{"compound": "orthorhombic yttrium ruthenium beryllium boride YRuBeB", "space_group": "Pna21", "system": "temperature: 300", "method": "Boltzmann equation in r2SCAN", "r2SCAN direction-averaged lattice thermal conductivity κL at 300 K [W/m-K]": 19.4, "smallest principal value of the lattice thermal conductivity tensor at 300 K from the Boltzmann transport equation with r²SCAN [W/m-K]": 17.64, "ratio of largest to smallest principal lattice thermal conductivity at 300 K from the phonon Boltzmann equation at the r²SCAN level": 1.16, "r2SCAN BTE mode-averaged phonon linewidth normalized by frequency at 300 K [%]": 0.54, "coherence fraction κC/(κP + κC) at 300 K from r2SCAN BTE calculations [%]": 0.66}
{"compound": "Fe2Ga3N5", "space_group": "I-4m2", "system": "temperature: 300", "method": "Boltzmann equation in r2SCAN", "remark": "without scattering by spins", "r2SCAN direction-averaged lattice thermal conductivity κL at 300 K [W/m-K]": 104.0, "smallest principal value of the lattice thermal conductivity tensor at 300 K from the Boltzmann transport equation with r²SCAN [W/m-K]": 82.70, "ratio of largest to smallest principal lattice thermal conductivity at 300 K from the phonon Boltzmann equation at the r²SCAN level": 1.39}